DFT results

PaLa3Rb3Se8 (R-3m) / r²SCAN+rVV10 / electron density of states mass: 1.4 m_e / effective density of conduction states at 300 K: 4e+19 per cm³ / distance to the next conduction band of its spin: 0.06 eV / hole density of states mass: 16 m_e / effective density of valence states at 300 K: 1.6e+21 per cm³ / distance to the next valence band of its spin: 1.85 eV
SnCs2BrCl3 (I4mm) / r²SCAN+rVV10 / hole mass (in the ab plane): 0.15 m_e